DFT results

MACE-MPA-0 (machine-learned potential) run on Mg2CeCu9 (P63/mmc) finished: cell volume V = 360.4 Å³, number of formula units Z = 2
DFT-PBEsol run on titanium vanadium silicide (TiVSi4) (F222) finished: volume of the unit cell (24 atoms) = 313.9 Å³
DFT-r2SCAN run on Cs2TiBr3I3 (R3m) finished: unit cell volume (hexagonal axes, 27 atoms) = 1082 Å³
DFT-r2SCAN run on strontium lanthanum copper oxide (SrLa2CuO5) (C2/m) finished: unit cell volume = 272.0 Å³, number of formula units Z = 2
DFT-PBEsol run on ordered Hf0.5Zr0.5Si2C3 (Cm) finished: cell volume = 288.0 Å³, number of atoms in the cell = 24, volume per atom = 12.00 Å³
DFT-HSE06 run on BaSrZn2SiSn (P3m1) finished: unit cell volume = 167.6 Å³, number of formula units Z = 1
vdW-DF run on AgBS2 (R3m) finished: conventional cell volume (hexagonal axes, 12 atoms) = 216.5 Å³
DFT-r2SCAN run on cubic BaTiO3 (Pm-3m) finished: conventional cell volume = 63.72 Å³, number of formula units Z = 1, volume per atom = 12.74 Å³
r2SCAN+rVV10 run on rock salt LaTe (Fm-3m) finished: conventional cell volume (Z = 4) = 269.8 Å³
r2SCAN+rVV10 run on RuC3O3Cl2 (C2/m) finished: conventional cell volume (36 atoms) = 640.1 Å³
r2SCAN+D4 run on IrAsBr (P-3m1) finished: conventional cell volume (Z = 2) = 130.6 Å³
DFT-PBEsol run on β-LiGaO2 finished: conventional cell volume = 172.3 Å³, number of formula units Z = 4
DFT-r2SCAN run on intermetallic Ir4Cu3 (R3) finished: cell volume V (hexagonal axes, Z = 3) = 277.8 Å³
PBE+D3(BJ) run on ReSSe (R3m) finished: unit cell volume (hexagonal axes, Z = 3) = 162.2 Å³, volume per atom = 18.02 Å³
DFT-PBEsol run on intermetallic YCu2Sn (Fm-3m) finished: volume of the conventional unit cell (16 atoms) = 279.3 Å³, volume per atom = 17.46 Å³
CHGNet 0.3.0 (machine-learned potential) run on Cu (I4/mmm) finished: conventional cell volume (2 atoms) = 23.81 Å³
r2SCAN+U run on zinc cobalt oxide (Zn5Co2O8) (Cm) finished: unit cell volume = 338.7 Å³, number of formula units Z = 2
r2SCAN+D3(BJ)-ATM run on barium zinc silicide (BaZnSi) (P6_3/mmc) finished: cell volume V = 159.0 Å³, number of atoms in the cell = 6, volume per atom = 26.50 Å³
r2SCAN+rVV10 run on Cs2Sn2BrCl5 (Pc) finished: unit cell volume (20 atoms) = 680.6 Å³
SevenNet-l3i5 (machine-learned potential) run on niobium molybdenum nitride (NbMoN2) (P-6) finished: cell volume V (Z = 3) = 136.8 Å³
rVV10 run on ZrSn2Se4Te2 (P3m1) finished: unit cell volume (Z = 1) = 258.6 Å³, volume per atom = 28.74 Å³
PET-OMat-S (machine-learned potential) run on Ni5Ag (Cmmm) finished: unit-cell volume = 142.6 Å³, number of formula units Z = 2, volume per atom = 11.88 Å³
MACE-MPA-0 (machine-learned potential) run on intermetallic ScHfRuCo (F-43m) finished: unit cell volume = 257.8 Å³, number of atoms in the cell = 16, volume per atom = 16.11 Å³
DFT-r2SCAN run on Fe2CrCSn (P4/mmm) finished: unit cell volume = 61.80 Å³, number of atoms in the cell = 5, volume per atom = 12.36 Å³
DFT-HSE06 run on Hf5Ta3V4 (I4mm) finished: unit cell volume (Z = 2) = 441.8 Å³, volume per atom = 18.41 Å³
DFT-PBEsol run on TaPO (P2_1/c) finished: unit-cell volume (12 atoms) = 167.3 Å³, volume per atom = 13.94 Å³
PET-MAD-S 1.6 (machine-learned potential) run on ordered Mo2Si0.75Ge0.25 (P422) finished: conventional cell volume (12 atoms) = 174.5 Å³
DFT-PBEsol run on TaNb4Mo (Cmmm) finished: cell volume V (Z = 2) = 205.2 Å³
PET-OMat-S (machine-learned potential) run on PdPt5Fe2 (I4/mmm) (remark: not the ground state) finished: unit cell volume = 237.6 Å³, number of atoms in the cell = 16, volume per atom = 14.85 Å³
MACE-MPA-0 (machine-learned potential) run on BaAg2PbSSe3 (Cm) finished: conventional cell volume (Z = 2) = 453.6 Å³, volume per atom = 28.35 Å³
rVV10 run on C6H10N4O (P-1) finished: unit cell volume = 415.7 Å³, number of formula units Z = 2, volume per atom = 9.899 Å³
r2SCAN+D3(BJ)-ATM run on ordered Mg0.4Zn0.6S (I4/mmm) finished: cell volume V = 331.4 Å³, number of atoms in the cell = 20